{"compound": "Pt(111) on BaWO4(001) (scheelite structure)", "method": "r²SCAN+rVV10", "equilibrium interfacial distance d0 [Å]": 2.26}
{"compound": "interface between Ta(110) and NaCl(001)", "method": "r²SCAN+rVV10", "equilibrium interfacial distance d0 [Å]": 2.96}
{"compound": "interface between Ni(001) and α-cristobalite-type SiO2(001)", "method": "r²SCAN+rVV10", "equilibrium interfacial distance d0 [Å]": 1.54}
{"compound": "interface between Sn(100) and SnO2-ended BaSnO3(001)", "method": "r²SCAN+rVV10", "equilibrium interfacial distance d0 [Å]": 2.15}
{"compound": "interface between NiAl(110) and 4H-type SiC(10−10)", "method": "r²SCAN+rVV10", "equilibrium interfacial distance d0 [Å]": 1.56}
{"compound": "interface between CuPd(110) and Ta3N5(011)", "method": "r²SCAN+rVV10", "equilibrium interfacial distance d0 [Å]": 1.14}
{"compound": "W(110) on CaZrO3(001) (orthorhombic perovskite structure)", "method": "r²SCAN+rVV10", "equilibrium interfacial distance d0 [Å]": 1.87}
{"compound": "interface between Rh(111) and CaO(001)", "method": "r²SCAN+rVV10", "equilibrium interfacial distance d0 [Å]": 2.51}
{"compound": "interface between Pt(111) and LiCl(001)", "method": "r²SCAN+rVV10", "equilibrium interfacial distance d0 [Å]": 2.69}
{"compound": "interface between Ir(001) and YF3(010)", "method": "r²SCAN+rVV10", "equilibrium interfacial distance d0 [Å]": 2.39}
{"compound": "interface between Ni(111) and ZnTiO3(10−14)", "method": "r²SCAN+rVV10", "equilibrium interfacial distance d0 [Å]": 1.33}
{"compound": "monolayer GeS on NbN(100)", "method": "r²SCAN+rVV10", "remark": "the sheet didn't stay whole", "monolayer–substrate separation [Å]": 2.608, "contact work function [eV]": 3.212, "vacuum-level shift ΔE_vac upon sheet adsorption [eV]": 0.643}